First-principles data

r²SCAN+rVV10 gives amorphous In61Hf28W11 oxide (remark: a learned potential made the glass) a mass density (ρ) of 7.610 g/cm^3, a modulus of elasticity of 107.623 GPa, an avg. CN of cations of 5.792, an average distance between bonded atoms of 2.109 Å and a per-atom formation energy of -2.426 eV per atom.
r²SCAN + spin-orbit coupling predicts that tetragonal Cr2AgAu9 in P4/mmm, No. 123 has an orbital moment per Cr atom (M ∥ c) of -0.040 μ_B, an orbital moment per Ag atom (M ∥ c) of 0.002 μ_B and an Ag orbital moment for magnetization along the a axis of 0.004 μ_B.
r2SCAN predicts that tetragonal Hf5Zr2Co2Pd in P4/mbm, No. 127 has a Bader volume averaged over Hf sites of 17.5 Å3, a Bader volume averaged over Zr sites of 19.3 Å3, a Bader volume averaged over Co sites of 20.5 Å3 and a Bader volume averaged over Pd sites of 25.1 Å3.
r²SCAN+rVV10 predicts that tetragonal GeO2(100) covered by fcc Ag(111), fit 3 (remark: this method failed a lab check: work of separation) has a work of separation of 0.694 J m-2.
r²SCAN+rVV10 gives Ta(110) on Mg2SiO4(100) (olivine structure) (remark: this method failed its lab check) a work of separation of 1.17 J m-2, a work of adhesion (capped at twice the metal surface energy) of 1.17 J m-2 and a θc of 126 °.
r2SCAN predicts that tetragonal Ca2Pt4ZnSb3 in P-4m2, No. 115 has a D(EF) of 0.42 per eV per atom.
r²SCAN+U gives EuGe2VO7 in C2 a Fermi-level DOS projected onto Eu 5d orbitals (per eV per Eu atom) of 0.016, a Fermi-level DOS projected onto Eu 4f orbitals (per eV per Eu atom) of 1.86, a Fermi-level DOS projected onto Ge 4s orbitals (per eV per Ge atom) of 0.003, a Fermi-level DOS projected onto Ge 4p orbitals (per eV per Ge atom) of 0.008, a Fermi-level DOS projected onto V 3d orbitals (per eV per V atom) of 0.88 and a Fermi-level DOS projected onto O 2p orbitals (per eV per O atom) of 0.050.
r2SCAN predicts that monoclinic Ce6BO6N3 in P21, No. 4 has a saturation magnetization of 0.18 T and a degree of spin polarisation at the Fermi energy of 81 %.
r²SCAN+U gives perovskite InCrO3 an O 2p orbital occupancy per atom of 5.0 and an occupied O 2p band center relative to the valence band maximum of -3.30 eV.
r²SCAN+rVV10 gives monoclinic TlBa6Te2I3 in C2/m, No. 12 a D(EF) of 0.36 per eV per atom.
LAK predicts that hexagonal TiPdSi in P63mc, No. 186 has a calculated electronic band gap of 0.00 eV.
PET-OMAD-S (machine-learned potential) gives rhombohedral In4GaP3Sb2 in R3m, No. 160 (-0.8% isotropic strain within the (11-20) plane) a lowest zone-center optical phonon frequency (negative if imaginary) of 27.57 cm-1.
r2SCAN predicts that monoclinic Nd2MgSnO6 in P21/c, No. 14 has a percentage change in lattice constant a for a volume change of 1% of 0.29, a percentage b-axis strain at 1% volumetric strain of 0.35 and a percent c-axis strain at 1% volumetric strain of 0.34.
r2SCAN gives LaTiTaO6 in P-31c a heat of formation of -3.50 eV per atom.
r²SCAN shifted to the HSE06 gap gives K2PuO4 in I4/mmm a calculated blueshift of the absorption onset from the bandgap of 1.38 eV, a direct absorption edge (α = 10 μm⁻¹) of 3.94 eV, a direct absorption coefficient at 589 nm of 0.00 per μm and a theoretical maximum power conversion efficiency of a 0.5 μm thick solar cell from direct absorption of 0.3 %.
HSE06 predicts that an Au substitutional on Ga (AuGa) in a-O60Ga40 (arithmetic mean over sites) (remark: this method missed its lab check; a learned potential made the glass) has an ε_vert(+1→0) − E_VBM of 2.45 eV, an Ec − E_vert(+1→0) of 1.32 eV, an ε_vert(-1→0) − E_VBM of 1.02 eV, an Ec − E_vert(-1→0) of 2.73 eV, an ε_vert(-2→-1) − E_VBM of 1.38 eV and an Ec − E_vert(-2→-1) of 2.37 eV.